Simulation summary

We ran r2SCAN+rVV10 on BeCN$_2$ (No. 8) and found that its hole density of states mass is 3.2 m_e, its effective density of valence states at 300 K is 1.4e+20 per cm³ and its distance to the next valence band is 1.51 eV. When Ta$_2$O$_5$-TeO$_2$ glass (molar ratio 18.3:81.7) is calculated with r2SCAN+rVV10 (remark: a learned potential made the glass), the mean Born charge (O) is -2.38 e, the mean Born charge (Ta) is 6.55 e and the mean Born charge (Te) is 4.48 e. When CsRbTl$_2$Cl$_8$ (No. 82) is calculated with r2SCAN+rVV10, the distance to the next valence band is 0.00 eV. We ran RPA on RPBE's orbitals, for r2SCAN+rVV10's lowest face on cubic SrTiO$_3$ (No. 221) and found that its surface energy by the RPA is 1.26 J/m². When BiRhS (No. 198) is calculated with HSE, the calculated least direct gap is 1.31 eV and the calculated band gap with spin-orbit coupling is 0.76 eV. We ran r²SCAN on Ti2NbAlC (P4/mmm) and found that its field gradient Vzz (C) is 0.51 ×10²¹ V/m² and its field gradient's asymmetry (C) is 0.00. We ran r²SCAN on CaZn2Si2O7·H2O (Aea2) and found that its elastic constant (C44) is 42.2 GPa, its elastic constant (C55) is 48.1 GPa and its elastic constant (C66) is 37.1 GPa. When Hf$_2$IrAl$_3$ (No. 194) is calculated with r²SCAN, the formation energy is -0.8 eV/atom. When conduction electrons in LaY$_2$TaO$_7$ (No. 63) is calculated with HSE06 + spin-orbit coupling, the highest power factor over relaxation time (300 K) is 11 ×10¹⁰ W/(m K² s), the highest power factor over relaxation time (600 K) is 20 ×10¹⁰ W/(m K² s) and the highest power factor over relaxation time (900 K) is 25 ×10¹⁰ W/(m K² s). We ran r²SCAN on crystalline Ti$_3$NbN$_4$/a-Al$_2$O$_3$, interfacial oxygen 4.5 nm⁻² (remark: a learned potential made the glass) and found that its work function of the parted electrode is 6.010 eV. We ran PBEsol+SOC on CoAg$_2$Cu (No. 123) and found that its net magnetic moment is 0.4 μB/atom. When P on O's site in Si2ON2 (Cmc21) is calculated with r2SCAN with HSE06 band edges, the transition level above valence band (+1/0) is 1.12 eV, the transition level below conduction band (+1/0) is 5.49 eV, the transition level above valence band (0/-1) is 3.05 eV and the transition level below conduction band (0/-1) is 3.56 eV. When LaYNiRh (No. 38) is calculated with r²SCAN, the bulk modulus is 78 GPa. When C15H16N4O2 (Cc) is calculated with r2SCAN+rVV10 shifted to the HSE06 gap, the refractive index at long wavelengths is 1.70, the electronic permittivity is 2.88, the refractive index at 589 nm is 1.73, the birefringence at long wavelengths is 0.201, the birefringence at 589 nm is 0.217 and the Abbe number is 27. We ran r2SCAN+U on Ba$_8$V$_7$O$_{22}$ (No. 12) and found that its mean electron effective mass is 9.10 m_e. We ran r²SCAN on SrYGe3 (Cmcm) and found that its volume is 25 Å³/atom.